- L12 LiAl₃: r2SCAN meta-GGA volume per atom 16 Å³ per atom
- Sr2(BH4)3Cl [Cmcm]: r2SCAN meta-GGA crystallographic density D_x 1.96 g/cm³, E_hull (compound itself excluded from the hull) 3 meV/atom, atomization energy per atom 3.49 eV per atom
- PdSeCl [P4₂/mmc]: r2SCAN+rVV10 degree of current spin polarization (negative when minority-spin dominated) 0.0 %, rms group velocity of electrons at the Fermi energy 8.53 10⁵ m/s, lowest Drude plasma frequency in any crystal direction 1.02 eV, resistivity–mean free path product 21.9 10⁻¹⁶ Ω m², ρ_0λ along the optimal transport axis 7.9 10⁻¹⁶ Ω m², resistivity times electron mean free path along the axis where the product is largest 188.0 10⁻¹⁶ Ω m²
- MnAlF5 [Cmcm], double counting: following, kelvin: 600: PBEsol+DMFT at 600 K, paramagnetic PM-phase electronic gap within DMFT 6.8 eV, maximum persistent local magnetic moment along one axis in the paramagnetic state (DMFT) 4.9 μ_B, maximum DMFT instantaneous local moment √⟨m_z²⟩ 4.93 μ_B
- Zr6C5N [P-3m1]: SevenNet-0 (machine-learned potential) volume per atom 13 Å³ per atom
- KNa₂B₃O₆ [Cc], without spin polarization: r2SCAN meta-GGA crystallographic density D_x 2.46 g/cm³, atomization energy per atom 5.65 eV per atom
- Ta₂FeCo₃Al₂ intermetallic [P4̄m2]: r2SCAN meta-GGA (remark: the magnetic order is undecided) max. atomic moment 1.09 μ_B, magnetization 0.34 T, Fermi-level spin polarization magnitude 100 %, energy change from FM to the most stable non-FM ordering 4 meV per magnetic atom
- chromium tungsten oxide (CrWO₄) [C2/m]: r2SCAN+U calculated minimum direct energy gap 1.73 eV
- PbVO₃Cl [C2/m]: r2SCAN+rVV10 net spin moment 0.0 Bohr magnetons per atom
- technetium ruthenium boride (Tc₄RuB₂) [C2/c]: r2SCAN, from the Fermi surface average plasma frequency ω_p 3.06 eV
- cooperite (platinum(II) sulfide): PET-OMAD-S (machine-learned potential) bulk modulus B_0 135 GPa
- ZnCdSeTe [Pmm2]: r2SCAN meta-GGA volume per atom 28 Å³ per atom